Computed values

According to the Bethe-Salpeter equation for an X-ray absorption spectrum (on r2SCAN's bands), rhombohedral CePa₂O₇ [R3̄m] (element: O, site: O3) (remark: at one of O's 4 sites) has a σ_abs at the first O K-edge XAS peak (BSE) of 2.00 Mb.
According to the Bethe-Salpeter equation for an X-ray absorption spectrum (on r2SCAN's bands), Ca2(O2)F2 [C2/c] has a σ_abs at the first O K-edge XAS peak (BSE) of 5.41 Mb.
According to the Bethe-Salpeter equation for an X-ray absorption spectrum (on r2SCAN's bands), La6MoO12 [R-3] (remark: at one of O's 2 sites) has a σ_abs at the first O K-edge XAS peak (BSE) of 1.79 Mb.